1. ordered SrSe₀.₅S₀.₅ in R3̄m: r2SCAN+rVV10 mean phonon frequency (Sr) 120 cm-1, mean phonon frequency (Se) 127 cm-1, mean phonon frequency (S) 197 cm-1